Calculated properties

| compound | space group | system | method | result |
|---|---|---|---|---|
| CdAlSbS | R3m | electrons | HSE06 + SOC | highest power factor over relaxation time (300 K) 1.7 ×10¹⁰ W/(m K² s); highest power factor over relaxation time (600 K) 4.8 ×10¹⁰ W/(m K² s); highest power factor over relaxation time (900 K) 8.6 ×10¹⁰ W/(m K² s) |
| tetragonal LaZr3 | P4/mmm | - | PBEsol | density of states within about 0.2 eV of the Fermi level 1.359 states/eV per atom; mean Fermi velocity 3.508 10⁵ m/s; shear modulus (Hill average) 31.70 GPa; Young's modulus (Hill average) 81.91 GPa; elastic constant C11 125.9 GPa; elastic constant C12 20.02 GPa |